According to r2SCAN+rVV10, triclinic DyPSe4 in P-1, #2 has a hole density of states mass of 3.0 m_e, an effective density of valence states at 300 K of 1.3e+20 per cm³ and a distance to the next valence band of 0.08 eV.
At the r2SCAN+rVV10 level, orthorhombic CaBiO2(NO3) in Imm2, #44 shows a hole density of states mass of 10 m_e, an effective density of valence states at 300 K of 8.2e+20 per cm³ and a distance to the next valence band of 0.13 eV.
At the r2SCAN+rVV10 level, monoclinic CrPSe3S in C2/m, #12 shows a hole density of states mass of 1.6 m_e, an effective density of valence states at 300 K of 4.9e+19 per cm³ and a distance to the next valence band of its spin of 0.04 eV.
According to r2SCAN+rVV10, AsP3 in Cm has a hole density of states mass of 1.4 m_e, an effective density of valence states at 300 K of 4e+19 per cm³ and a distance to the next valence band of 1.38 eV.
At the r2SCAN+rVV10 level, monoclinic chromium phosphorus tetrasulfide in C2/m, #12 shows a hole density of states mass of 1.0 m_e, an effective density of valence states at 300 K of 2.6e+19 per cm³ and a distance to the next valence band of its spin of 0.40 eV.
At the r2SCAN+rVV10 level, monoclinic YI2Cl in C2/m, #12 shows a hole density of states mass of 1.3 m_e, an effective density of valence states at 300 K of 3.6e+19 per cm³ and a distance to the next valence band of 0.39 eV.
At the r2SCAN+rVV10 level, Mg(NO3)2·2H2O in P21/c shows a hole density of states mass of 11 m_e, an effective density of valence states at 300 K of 9.1e+20 per cm³ and a distance to the next valence band of 0.00 eV.